formula & space group & theory & band gap by QSGW with the vertex [eV] & least direct gap by QSGW with the vertex [eV] \\
\hline
MgS & F-43m & QSGW with the vertex & 5.64 & 5.64 \\